Calculated properties

| Formula | Space group | Functional | Conventional cell volume [Å³] | Number of formula units Z | Volume per atom [Å³] |
|---|---|---|---|---|---|
| orthorhombic AuCd4 | #68 | PBE | 474.3 | 4 | 23.71 |